Q: What does r²SCAN+U give for YCrGeO5 [Pbam]?
A: The Y RMS displacement per axis at 0 K is 0.035 Å, the Cr RMS displacement per axis at 0 K is 0.035 Å, the Ge RMS displacement per axis at 0 K is 0.032 Å and the O RMS displacement per axis at 0 K is 0.053 Å.

Task: estimate the rev-vdW-DF2 result for Na2La2NCl5 [I4/mmm].
Answer: E_f -1.82 eV/atom

Q: What does r2SCAN meta-GGA give for YIrAl5 [P4/mmm]?
A: The a-axis plasma energy is 5.3 eV and the plasma frequency ωp along c is 3.3 eV.

Task: estimate the r²SCAN+D3(BJ) result for a sheet of As4S3Te3 (remark: doubtful).
Answer: EA 5.02 eV

Task: estimate the r²SCAN+rVV10 result for LaAtCl₂ [No. 11].
Answer: E_hull 0.0 meV per atom, density ρ 5.76 g/cm^3 and E_form (SOC) -2.369 eV/atom

Q: What does r²SCAN+rVV10 give for Ca3Ag2Zn2Sb4 [P-3m1]?
A: The E_f is -0.66 eV/atom.

Q: What does r2SCAN meta-GGA give for orthorhombic perovskite GaPrO₃?
A: The c-axis hole effective mass is 2.5 m_e, the hole effective mass along a is 2.6 m_e and the b-axis hole mass mh,b is 3.0 m_e.

Q: What does r²SCAN+rVV10 give for a film of NiO(100) (Fm3̄m) on CuFeO₂(011̄2) (R3̄m)?
A: The work of separation is 1.86 J m⁻², the shortest interatomic distance across the interface is 1.94 Å and the interface dipole is -0.759 eV.

Q: What does TPSS give for TiZrInGa [P4mm]?
A: The electronic DOS in a window of about ±0.2 eV centered on the Fermi energy is 0.727 states/eV per atom and the Fermi velocity averaged over the Fermi surface is 3.497 10⁵ m/s.

Q: What does r²SCAN+U give for IrNi₂MgO₆ [No. 146]?
A: The rms displacement of O along c at 298 K is 0.074 Å and the √⟨u_⊥c²⟩ of O at 298 K is 0.070 Å.

Q: What does HSE06 hybrid DFT give for V2Cr3 [I4/mmm] (-0.5% biaxial strain in the (110) plane)?
A: The electronic DOS in a window of about ±0.2 eV centered on the Fermi energy is 0.521 states/eV per atom, the strain-induced change in total energy is 0.510 meV per atom and the avg. in-plane stress (+ = tension) is -1.397 GPa.

Task: estimate the r2SCAN meta-GGA result for the (100) surface plane of Ta₃B₂ [No. 127].
Answer: E_vac − EF 4.15 eV